Simulation summary

At the PBE level, Na2LiSbO4 [P-6m2, #187] shows a volume of the conventional unit cell of 108.7 Å³ and a number of formula units Z of 1.

According to r2SCAN+U, barium manganese iridium oxide (Ba3Mn2IrO9) [R-3m, #166] has a unit cell volume (hexagonal axes, 45 atoms) of 604.8 Å³.

At the r2SCAN level, lanthanum titanium iron oxide (La2TiFeO6) [Fm-3m, #225] shows a cell volume (40 atoms) of 485.3 Å³.

According to SevenNet-l3i5 (machine-learned potential), cubic fluorite SnO2 has a unit cell volume (Z = 4) of 136.0 Å³.

According to r2SCAN, Y4TeSeS2 [P2/m, #10] has a unit cell volume of 191.0 Å³, a number of formula units Z of 1 and a volume per atom of 23.87 Å³.

At the r2SCAN+rVV10 level, Sr3Ca6Sn2GeS12 [P3m1, #156] shows a volume of the unit cell (Z = 1) of 584.2 Å³.

At the r2SCAN level, the La-Au-Ga compound LaAuGa3 [I4mm, #107] shows a cell volume of 205.4 Å³ and a number of atoms in the cell of 10.

At the r2SCAN level, Mg3Cu2 [P42/mnm] shows a conventional cell volume (20 atoms) of 336.8 Å³.